With r²SCAN, we obtain for Ba3Mg2Ag4Zn2 (space group P-3m1) an absorption of a small sphere in water (400 to 700 nm) of 32 μm²/μm³ and an absorption of a small sphere in water (700 to 1350 nm) of 5.2 μm²/μm³.

Calculations on Hf$_3$CuAl$_3$Ge$_2$ (space group P-62m, hexagonal) with r²SCAN yield an absorption of a small sphere in water (400 to 700 nm) of 10 μm²/μm³ and an absorption of a small sphere in water (700 to 1350 nm) of 4.1 μm²/μm³.

Calculations on ZrSb (space group P63/mmc) with r2SCAN+rVV10 yield an absorption of a small sphere in water (400 to 700 nm) of 14 μm²/μm³ and an absorption of a small sphere in water (700 to 1350 nm) of 7.3 μm²/μm³.

With r²SCAN, we obtain for Ti$_2$Ni$_9$Pt (space group P4/mmm, tetragonal) an absorption of a small sphere in water (400 to 700 nm) of 9.2 μm²/μm³ and an absorption of a small sphere in water (700 to 1350 nm) of 3.0 μm²/μm³.